1. cubic lanthanum copper chromium oxide LaCu3Cr4O12 (Im-3): r2SCAN+U incompressibility 223 GPa
2. monoclinic praseodymium palladium arsenide Pr3Pd7As4 (C2/m): DFT-r2SCAN incompressibility 120 GPa
3. tetragonal Al4NP2Sb (P-4m2): DFT-HSE06 incompressibility 94 GPa
4. monoclinic scandium indium titanium selenide ScIn3Ti2Se10 (C2/m): r2SCAN+rVV10 incompressibility 41 GPa
5. monoclinic Sr-Rh-Zn compound SrRhZn3 (C2/m): DFT-r2SCAN incompressibility 65 GPa
6. rhombohedral strontium vanadium oxide SrVO2 (R-3m): CHGNet 0.3.0 (machine-learned potential) (remark: not the ground state) incompressibility 98 GPa
7. tetragonal Ag2MgSiTe4 (I-42m): DFT-PBEsol incompressibility 46 GPa
8. Y2HfO5 (Pnma): DFT-r2SCAN incompressibility 131 GPa
9. trigonal gallium aluminum oxide Ga4Al2O9 (P-3c1): DFT-r2SCAN incompressibility 242 GPa
10. tetragonal Zr-Nb-W compound ZrNb2W (P4/mmm): DFT-r2SCAN incompressibility 158 GPa
11. hexagonal titanium palladium silicide TiPdSi (P6_3mc): HSEsol incompressibility 175 GPa
12. cubic Mg-Ta-Co compound MgTaCo2 (Fm-3m), cell parameters taken from MgZrCo2: PET-OMat-S (machine-learned potential) incompressibility 115 GPa
13. Ti2AuB2 (Cmmm): DFT-PBEsol incompressibility 210 GPa
14. hexagonal Th-Pb compound Th5Pb3 (P6_3/mcm): DFT-r2SCAN incompressibility 74 GPa
15. orthorhombic CaTeO4 (calcium tellurate) (Pbcn): DFT-r2SCAN incompressibility 95 GPa
16. hexagonal calcium cadmium silicide CaCdSi (P6_3/mmc): DFT-HSE06 incompressibility 50 GPa
17. tetragonal Mg-Ta-Ru compound MgTa2Ru3 (P4/mmm): DFT-r2SCAN incompressibility 192 GPa
18. tetragonal Ba-Sr-Ca-Pd compound BaSrCa2Pd (P4/mmm): DFT-r2SCAN incompressibility 22 GPa
19. FeRh3Ga2 (P-3m1): DFT-r2SCAN incompressibility 216 GPa
20. cubic magnesium palladium telluride MgPdTe (F-43m): DFT-r2SCAN incompressibility 83 GPa
21. orthorhombic Y5Si2Sb2 (Cmce): r2SCAN+rVV10 incompressibility 65 GPa
22. Fe3Ga5O12 (P21): DFT-r2SCAN incompressibility 194 GPa
23. Fe3Co4Si (I4/mmm): DFT-PBEsol incompressibility 219 GPa
24. NdB6 (Pm-3m): LAK incompressibility 180 GPa; vs lab value: bulk modulus = 205 GPa (200 K, from elastic constants)
25. Tl3PO4 (P63): DFT-r2SCAN incompressibility 14 GPa
26. cubic Y-Co-In compound Y4CoIn (F-43m): DFT-r2SCAN incompressibility 54 GPa
27. monoclinic titanium tungsten nitride Ti2W3N5 (C2): DFT-r2SCAN incompressibility 368 GPa
28. Sc6Mg2O (Fm-3m): r2SCAN+rVV10 incompressibility 66 GPa
29. hexagonal Zr5Ge3O (P6_3/mcm): DFT-r2SCAN incompressibility 152 GPa
30. CoNi5 (C2/m): DFT-r2SCAN incompressibility 221 GPa
31. rhombohedral Pb4CdS4Se (R3m): PET-OMAD-S (machine-learned potential) incompressibility 56 GPa
32. orthorhombic Y-Mg-Pd-In compound Y3Mg2Pd3In (Amm2): DFT-r2SCAN incompressibility 82 GPa